Computed values

## Al2AgZr2 in P4/mbm
r²SCAN results
plasma frequency ωp: 2.61 eV
root mean square (RMS) electron velocity on the Fermi surface: 3.96 ×10⁵ m/s
resistivity–mean free path product (ρλ): 29.2 ×10⁻¹⁶ Ω m²
lowest free-carrier plasma energy: 2.15 eV
ωp,max: 3.35 eV
product of resistivity and electron mean free path along the most favourable axis: 17.3 ×10⁻¹⁶ Ω m²

## Sc2TiO5 in Cmcm
r²SCAN results
electronic dielectric constant: 4.44
frequency of the lowest-lying optic mode at the zone centre: 103 cm^-1
highest zone-centre phonon wavenumber with the longitudinal-optical (LO) correction: 862 cm^-1
average frequency of the IR-active modes: 233 cm^-1

## InY5 in P4/mmm
optB88-vdW results
volume: 30.0 Å³/atom

## Ga5Cu3Sr2 in P-4m2
r²SCAN results
rigidity modulus: 27.9 GPa
Young's modulus: 73.5 GPa
Poisson ratio: 0.32
density: 6.13 g/cm^3
bulk modulus: 66.9 GPa
universal elastic anisotropy index: 0.16

## SrGeH6 in Fm-3m
r²SCAN-L results
calculated Eg: 1.46 eV

## MnTa2O6 (manganese tantalate) in P42/mnm
r²SCAN+U results
bulk modulus divided by modulus of rigidity: 2.21
longitudinal acoustic velocity: 6.27 km/s
transverse wave speed cT: 3.33 km/s
mean sound velocity vm: 3.72 km/s
Debye temp.: 487 K
amorphous limit of the lattice thermal conductivity: 1.4 W m-1 K-1

## PtPr2BaO5 in P4/mbm
r²SCAN shifted to the HSE06 gap results
long-wavelength limit of the optical refractive index n∞: 2.22
electronic dielectric constant: 4.93
real refractive index (589 nm): 2.29
optical anisotropy Δn in the long-wavelength limit: 0.030
optical birefringence at 589 nm: 0.038
Abbe value: 24

## Y2Ir4RhB4 in Fmmm, neutral Ir vacancy (site 2 of 2), 33-atom cell, from the pure elements
GGA-PBEsol results
E_form: 2.97 eV

## Al3NiCo2 in P4/mmm
HSE results
E_f: -0.52 eV atom⁻¹

## Fe2Ti3 in P4/mmm
r²SCAN results
E_f: -0.16 eV atom⁻¹

## ordered AgIn0.5Al0.5O2 in P-3m1
r²SCAN + SOC results
remark: The undoped crystal's own electrons and holes change the coefficient by 10 μV/K or more up to 10¹⁸ per cm³ at 900 K, and the second set's often at heavier doping and lower temperature too. Those values hang on the gap, and on giving electrons and holes the same relaxation time. r2SCAN usually makes a gap too narrow. HSE06 gives these bands a gap of 2.03 eV
undoped electrical conductivity over relaxation time at 900 K: 0.017 ×10¹⁸ per Ω m s

## CaHf2Rh3 in P4/mmm
r²SCAN results
Ca 3d PDOS at EF (states/eV/Ca atom): 0.30
Hf 5d PDOS at EF (states/eV/Hf atom): 0.48
Rh 4d PDOS at EF (states/eV/Rh atom): 0.39